Simulation summary

formula  symmetry  method  remark  result
ordered ScTa0.5Nb0.5O4  C2, No. 5  r²SCAN+D3(BJ)-ATM  -  mean electronic relative permittivity 5.022; long-wavelength refractive index (mean over directions) 2.241
InAl5As3P3  P3m1  GGA-PBEsol  doubtful  mean electronic relative permittivity 9.453; mean lattice thermal conductivity at 300 K 18.02 W/(m K); lattice thermal conductivity across the c axis at 300 K 23.22 W/(m K); lattice thermal conductivity along the c axis at 300 K 7.637 W/(m K); mean lattice thermal conductivity at 300 K with a single isotope of each element 18.03 W/(m K); long-wavelength refractive index (mean over directions) 3.075
ordered Cd0.75Zn0.25Se0.25Te0.75  Cm, No. 8  r²SCAN  doubtful  mean electronic relative permittivity 7.497; long-wavelength refractive index (mean over directions) 2.738
SrCd2O3  Immm, No. 71  r²SCAN+D4  doubtful  mean electronic relative permittivity 4.826; long-wavelength refractive index (mean over directions) 2.197